DFT results

Q: What does GGA-PBEsol give for Y3AsS2 (Immm)?
A: The density is 5.22 g/cm³ and the states at Fermi level is 0.38 per eV per atom.